[r²SCAN] RbKAl₂Ta₂O₆F₆ (space group Imm2): volume of the conventional unit cell = 519.5 Å³, number of formula units Z = 2
[HSEsol] Pt₅Sn (space group P6̄2m): cell volume V (Z = 1) = 92.97 Å³, volume per atom = 15.50 Å³
[r²SCAN] Sc3RhGaAl2Ge2 (space group Amm2): volume of the unit cell = 310.9 Å³, number of formula units Z = 2, volume per atom = 17.27 Å³
[r²SCAN] Hf₄O₅S₃ (space group R3): unit-cell volume (hexagonal axes) = 524.2 Å³, number of atoms in the cell = 36
[SevenNet-l3i5 (machine-learned potential)] ZrWTi₂N₄ (space group P3̄m1): unit cell volume = 86.77 Å³, number of formula units Z = 1
[GGA-PBEsol] D019 Ti3Ga (space group P63/mmc): unit cell volume = 125.4 Å³, number of atoms in the cell = 8, volume per atom = 15.67 Å³
[PET-MAD-S 1.6 (machine-learned potential)] Rb₂CaMgF₆ (space group Fm3̄m): volume of the unit cell (Z = 4) = 610.8 Å³, volume per atom = 15.27 Å³
[r²SCAN] CoNi (space group C2/m): unit-cell volume (Z = 4) = 85.04 Å³, volume per atom = 10.63 Å³